Calculated properties

formula & space group & theory & remark & total magnetic moment [μB per formula unit] \\
\hline
MnYSi & P4/nmm, #129 & DFT (LDA) & other calculations of this phase find no net moment & 1.93 \\
Zr15N16 & Im-3m & DFT (r2SCAN) & - & 0.00 \\
Li2Co2O3 & P43212 & PBE+U & - & 0.00 \\
CoCaN & P4/mmm, #123 & DFT (r2SCAN) & - & 0.00 \\
In₂HfSc & P4/mmm, #123 & DFT (r2SCAN) & - & 0.00 \\
BeRu₂Ti & Fm3̄m, #225 & DFT (r2SCAN) & - & 0.00 \\
Ga₂Ni₅C & Cmm2, #35 & DFT (r2SCAN) & the magnetic order is undecided & 0.11 \\
Au₅Mn & P6̄2m, #189 & r²SCAN+rVV10 & other calculations of this phase find no net moment & 4.47 \\